DFT results

r2SCAN run on monoclinic Sr4Nb2O9 (strontium niobium oxide) [No. 15] finished: niobium 4d occupation number per atom = 2.6, occupied Nb 4d band center relative to the valence band maximum = -3.38 eV, oxygen 2p occupation number per atom = 5.1, occupied O 2p band center relative to the valence band maximum = -1.85 eV
HSE06 run on Y6MnAs2 [P31m] finished: DOS within ~0.4 eV of E_F = 0.381 states/eV per atom, spin polarization P close to the Fermi level = -8.31 %, highest spin moment of any atom = 3.943 μ_B
PBEsol+DMFT run on orthorhombic Pd3Zn intermetallic [No. 47], on the lattice of Rh3Zn finished: largest long-lived d-shell local moment in the paramagnetic state = 0.027 μ_B, largest instantaneous d-shell magnetic moment = 0.606 μ_B, quasiparticle mass enhancement factor m*/m_b = 1.049
r2SCAN run on tetragonal Ti3Ru2Zn intermetallic [No. 123] finished: stiffness matrix element C11 = 355 GPa, stiffness matrix element C12 = 105 GPa, stiffness matrix element C13 = 127 GPa, stiffness matrix element C33 = 255 GPa, stiffness matrix element C44 = 94.6 GPa, stiffness matrix element C66 = 98.0 GPa
r2SCAN run on monoclinic Ta2NbW8 intermetallic [No. 12], at 6 GPa finished: average volume per atom = 16.1 Å3/atom
r2SCAN+U+rVV10 run on NiICl4 [C2/c] finished: Ni magnetic moment = 1.58 μ_B, I magnetic moment = -0.25 μ_B
r2SCAN run on tetragonal CaGa2Al6 intermetallic [No. 123] finished: stiffness matrix element C11 = 126 GPa, stiffness matrix element C12 = 56.0 GPa, stiffness matrix element C13 = 38.0 GPa, stiffness matrix element C33 = 167 GPa, stiffness matrix element C44 = 36.5 GPa, stiffness matrix element C66 = 35.8 GPa
HSE06 with spin–orbit coupling run on monoclinic Ag3GeF7 [No. 8], conduction-band electrons finished: Seebeck coefficient (1e+18 cm⁻³ doping, 600 K) = -512 μV/K, Seebeck coefficient (1e+19 cm⁻³ doping, 600 K) = -316 μV/K, Seebeck coefficient (1e+20 cm⁻³ doping, 600 K) = -138 μV/K
r2SCAN+D4 run on rhombohedral Zn3Cd2S2Se3(11-20) [No. 160], 8.0 Å film finished: surface energy = 0.47 J m-2
r2SCAN run on Dy3NiGaSe7 [P63], at 300 K finished: cutoff frequency for 50% of the phonon heat transport = 28 cm^-1, cutoff frequency for 90% of the phonon heat transport = 71 cm^-1
r2SCAN run on RaF2 [Fm-3m] finished: E_above_hull = 0.0 meV atom⁻¹, cohesive energy = 5.15 eV atom⁻¹, ρ_calc = 6.72 g/cm3, E_form (SOC) = -4.069 eV atom⁻¹ [measured: density 6.7 g/cm³ (cubic, 298 K)]
r2SCAN+rVV10 run on orthorhombic HgZnS2 (mercury zinc sulfide) [No. 33], (100) face finished: surface energy = 0.47 J m-2
r2SCAN+rVV10 run on monoclinic NpSn2Cl8 (neptunium tin chloride) [No. 12] finished: neptunium 6d occupation number per atom = 2.1, neptunium 5f occupation number per atom = 3.9, occupied Np 5f band center relative to the valence band maximum = -0.85 eV, tin 5s occupation number per atom = 1.9, occupied Sn 5s band center relative to the valence band maximum = -4.58 eV, tin 5p occupation number per atom = 1.3
r2SCAN run on Sc3As2Te [I4/mmm] finished: electronic density of states at the Fermi level N(E_F) = 0.32 per eV per atom
r2SCAN+rVV10 with HSE06 band edges run on hexagonal GaTe, interstitial H (H_{i}) finished: E(+1/−1) - E_VBM = 0.26 eV, E_CBM - E(+1/−1) = 0.64 eV
the study of adsorption in HSE06+D4 (starting from r2SCAN's structures) run on hexagonal LiBaP (lithium barium phosphide) [No. 194], (10-11) face, slab: large finished: HSE06-D4 adsorption energy of CO = -1.01 eV